DFT results

formula	symmetry	system	theory	heat of solution of Cd [eV]	heat of solution of Cd at saturation [eV]	change of volume by one atom of Cd [Å³]	binding energy of Cd with a vacancy [eV]
fluorite-type CoSi$_{2}$	Fm$\bar{3}$m	dilute-limit Cd incorporation	r2SCAN meta-GGA	2.44	2.44	10.0	1.08